DFT-r2SCAN predicts that Nb6GaC4 in P63/mmc has a M_tot of 0.00 μB per formula unit.